Simulation summary

* V₄Fe₄Co (I4/mmm): r²SCAN (remark: doubtful) unit cell volume (18 atoms) 216.7 Å³
* ordered Zn₀.₄Hg₀.₆Se₀.₂Te₀.₈ (Imm2): PET-MAD-S 1.6 (machine-learned potential) cell volume (20 atoms) 628.5 Å³
* Ni3RhGa4 (R3): r²SCAN unit-cell volume (hexagonal axes, 24 atoms) 306.5 Å³, volume per atom 12.77 Å³
* Lu₃BiO₄Br₄ (I4mm): rVV10 volume of the unit cell 491.0 Å³, number of atoms in the cell 24
* MgAs₃P (Pc): r²SCAN unit cell volume (10 atoms) 224.9 Å³
* CuLa₂N₂ (I4/mmm): PET-MAD-S 1.6 (machine-learned potential) volume of the unit cell (Z = 2) 172.5 Å³
* InGa2Al2N5 (R3m): PET-OMat-S (machine-learned potential) unit cell volume (hexagonal axes) 363.6 Å³, number of atoms in the cell 30
* ZnInGe (P4/nmm): r²SCAN cell volume 122.2 Å³, number of atoms in the cell 6
* SrNi5Zn7 (Imm2): r²SCAN unit cell volume 361.4 Å³, number of atoms in the cell 26
* RuB2-type OsB₂: revTPSS volume of the unit cell (Z = 2) 54.39 Å³, volume per atom 9.065 Å³
* LaNiPt₃Ga₆ (P-6m2): r²SCAN unit-cell volume (11 atoms) 182.8 Å³
* Pb₂HfSnO₆ (P4/m): MACE-MPA-0 (machine-learned potential) cell volume V (10 atoms) 140.7 Å³